Compound & Symmetry & System & Method & Lattice thermal conductivity in r2SCAN at 300 K in the best direction [W/(m K)] & Mean lattice thermal conductivity with one isotope of each element at 300 K by the Boltzmann equation in r2SCAN [W/(m K)] & Share of the heat-carrying phonons' scattering that is by four-phonon collisions at 300 K by the Boltzmann equation in r2SCAN [%] & Free path beyond which half of the heat is carried at 300 K by the Boltzmann equation in r2SCAN [nm] & Lattice thermal conductivity along a at 300 K by the Boltzmann equation in r2SCAN [W/(m K)] & Lattice thermal conductivity along b at 300 K by the Boltzmann equation in r2SCAN [W/(m K)] \\
\hline
Ag2 Ge1 Mg1 O4 & Pc & temperature: 300 & r²SCAN & 0.835 & 0.77 & 31.3 & 1.3 & 0.83 & 0.67 \\